DFT results

- rhombohedral MoO$_6$TiV$_2$ [R3, No. 146], ε$_{biax}$ = -1.2% in the (11$\bar{2}$0) plane: r2SCAN (remark: doubtful) net spin moment 0.20 Bohr magnetons per atom